Compound & Theory & Result \\
\hline
InP(110)/CuInSe2(110) heterojunction & r2SCAN+rVV10 with HSE06 band edges & valence band offset of InP with respect to CuInSe2 -0.18 eV; conduction band offset of InP with respect to CuInSe2 0.46 eV \\
Al2Ge2O7(11-1)/YCuS2(100) heterojunction & r2SCAN+rVV10 with HSE06 band edges & valence band offset of Al2Ge2O7 with respect to YCuS2 -2.98 eV; conduction band offset of Al2Ge2O7 with respect to YCuS2 0.02 eV \\